First-principles data

Within GGA-PBEsol, ordered Zn0.5Hg0.5SnAs2 (space group I-4, tetragonal) is found to have a transverse elastic wave velocity in the polycrystal of 2.091 km/s and a θD from elastic constants of 233.0 K.